Calculated properties

orthorhombic WFeCo₂P₂ (Pmn2₁) / GGA-PBEsol / cell volume V 134.8 Å³ / number of formula units Z 2 / volume per atom 11.23 Å³
orthorhombic BaScAgTeSe₂ (Cmc2₁) / SG4 / unit cell volume 619.2 Å³ / number of atoms in the cell 24
monoclinic PdPtAuCu₂ (Cm) / HSE / volume of the conventional unit cell 144.2 Å³ / number of atoms in the cell 10 / volume per atom 14.42 Å³
monoclinic double perovskite Sr₂DyTaO₆ / HSE / conventional cell volume (20 atoms) 281.2 Å³
Sr2NiScPO3 (P4/nmm) / r²SCAN / unit cell volume 247.8 Å³ / number of atoms in the cell 16
CdZnS2 (P-4m2) / PBE+D4+SOC / unit cell volume 88.33 Å³ / number of formula units Z 1
spinel MnCr₂S₄ (Fd3̄m) / HSEsol / volume of the conventional unit cell 1016 Å³ / number of formula units Z 8 / volume per atom 18.14 Å³
monoclinic Pt₆Al₃Ge₂Si (P2₁) / r²SCAN / unit cell volume 379.0 Å³ / number of atoms in the cell 24 / volume per atom 15.79 Å³
Be3Y2As4 (P-6m2) / GGA-PBE / volume of the conventional unit cell (Z = 1) 197.6 Å³
rhombohedral ScInGaAlO₆ (R3) / GGA-PBEsol / volume of the conventional unit cell (hexagonal axes) 318.1 Å³ / number of atoms in the cell 30
C14 TaCo₂ / PET-OMAD-S (machine-learned potential) / unit cell volume 146.2 Å³ / number of atoms in the cell 12 / volume per atom 12.18 Å³
monoclinic Cr₂TiO₆ (P2₁) / r2SCAN+U / unit cell volume (Z = 2) 176.6 Å³